Simulation summary

With anisotropic Eliashberg theory in r2SCAN, we obtain for LaPdIn (P-62m) a superconducting transition temperature from anisotropic Eliashberg theory with the r2SCAN functional of 7.9 K.
Calculations on ErMoC₂ (Pnma, orthorhombic) with anisotropic Eliashberg theory in r2SCAN yield a superconducting transition temperature from anisotropic Eliashberg theory with the r2SCAN functional of 3.1 K.
Calculations on ScRu₂Al (Fm-3m, cubic) with anisotropic Eliashberg theory in r2SCAN yield a superconducting transition temperature from anisotropic Eliashberg theory with the r2SCAN functional of 2.8 K.
Calculations on Mo₃Re (Fm-3m, cubic) with anisotropic Eliashberg theory in r2SCAN yield a superconducting transition temperature from anisotropic Eliashberg theory with the r2SCAN functional of 13.6 K. Measurements on Mo3Re (phase not stated) find a superconducting temperature of 9.8 K.
Calculations on PtGe₂ (Fm-3m, cubic) with anisotropic Eliashberg theory in r2SCAN yield a superconducting transition temperature from anisotropic Eliashberg theory with the r2SCAN functional of 2.4 K.